- ordered Hg0.6Zn0.4Te in Imm2, no. 44: r²SCAN+D3(BJ) unit cell volume 638.1 Å³, number of atoms in the cell 20, volume per atom 31.91 Å³
- Rb4KAg3F12 in I4/mmm, no. 139: DFT-r2SCAN unit cell volume (40 atoms) 704.0 Å³
- CdBe4S3Se2 in R3m, no. 160: DFT-PBEsol unit cell volume (hexagonal axes, Z = 3) 515.3 Å³
- Ti2CN in C2/m, no. 12: DFT-PBEsol unit cell volume 153.3 Å³, number of formula units Z 4
- Mg2PtPb in P63/mmc, no. 194: DFT (LDA) unit cell volume (8 atoms) 159.8 Å³, volume per atom 19.97 Å³
- HoTl in Pm-3m, no. 221: DFT-r2SCAN unit cell volume 52.72 Å³, number of formula units Z 1, volume per atom 26.36 Å³
- Ag2HgPbS2Te2 in Fmm2, no. 42: DFT (LDA) unit cell volume 899.6 Å³, number of atoms in the cell 32
- Cu4Si in I4/m, no. 87: DFT-r2SCAN unit cell volume 115.7 Å³, number of formula units Z 2
- Ba3Sr2Nb4O15 in P3m1, no. 156: MACE-MPA-0 (machine-learned potential) unit cell volume 350.4 Å³, number of atoms in the cell 24
- zinc-blende CdS in F-43m: DFT-r2SCAN unit cell volume (Z = 4) 202.7 Å³
- SrLaAgHgO4 in P2/m, no. 10: DFT-r2SCAN unit cell volume (Z = 1) 157.8 Å³
- ZrTi3S8 in Cmmm, no. 65: DFT-PBE unit cell volume 497.0 Å³, number of formula units Z 2